Calculated properties

| compound | space group | theory | result |
|---|---|---|---|
| HfTe5 | Cmcm, No. 63 | r²SCAN+rVV10 | NN Te–Te separation 2.76 angstrom; distance between the nearest hafnium and tellurium atoms 2.95 angstrom |
| Hf4InAlC2 | P-3m1, No. 164 | r2SCAN meta-GGA | distance between the nearest hafnium and carbon atoms 2.25 angstrom; distance between the nearest hafnium and aluminum atoms 3.00 angstrom; distance between the nearest hafnium and indium atoms 3.13 angstrom |
| Cr2RhN | R3m, No. 160 | r2SCAN meta-GGA | distance between the nearest chromium and nitrogen atoms 2.00 angstrom; distance between the nearest chromium and rhodium atoms 2.65 angstrom |
| ScNi2B2C | I4/mmm, No. 139 | r2SCAN meta-GGA | distance between the nearest boron and carbon atoms 1.48 angstrom; distance between the nearest nickel and boron atoms 2.05 angstrom; distance between the nearest scandium and carbon atoms 2.38 angstrom |
| YAg7Ga5 | Imm2, No. 44 | r2SCAN meta-GGA | NN Ga–Ga separation 2.63 angstrom; distance between the nearest silver and gallium atoms 2.67 angstrom; NN Ag–Ag separation 2.83 angstrom; distance between the nearest yttrium and silver atoms 3.13 angstrom |
| Ce(IO3)3 | P21/c, No. 14 | r2SCAN meta-GGA | distance between the nearest iodine and oxygen atoms 1.81 angstrom; distance between the nearest cerium and oxygen atoms 2.42 angstrom |
| Na3SnSiO4(BO3) | P21/m | r2SCAN meta-GGA | distance between the nearest boron and oxygen atoms 1.33 angstrom; distance between the nearest silicon and oxygen atoms 1.62 angstrom; distance between the nearest tin and oxygen atoms 2.03 angstrom; distance between the nearest sodium and oxygen atoms 2.21 angstrom |
| Rb2TlRhBr6 | Fm-3m, No. 225 | r²SCAN+rVV10 | distance between the nearest rhodium and bromine atoms 2.49 angstrom; distance between the nearest thallium and bromine atoms 3.00 angstrom; distance between the nearest rubidium and bromine atoms 3.89 angstrom |
| Y5Se7 | C2/m | r²SCAN+rVV10 | distance between the nearest yttrium and selenium atoms 2.79 angstrom |
| CoRhSi | P4/nmm | r2SCAN meta-GGA | distance between the nearest rhodium and silicon atoms 2.35 angstrom; distance between the nearest cobalt and silicon atoms 2.37 angstrom |
| CsHgRuCl6 | P312, No. 149 | r²SCAN+rVV10 | distance between the nearest ruthenium and chlorine atoms 2.36 angstrom; distance between the nearest mercury and chlorine atoms 2.69 angstrom; distance between the nearest cesium and chlorine atoms 3.41 angstrom |
| Sr2PtAgIn4 | Amm2 | r2SCAN meta-GGA | distance between the nearest platinum and indium atoms 2.79 angstrom; distance between the nearest silver and indium atoms 2.85 angstrom; distance between the nearest strontium and platinum atoms 3.14 angstrom; distance between the nearest strontium and silver atoms 3.18 angstrom |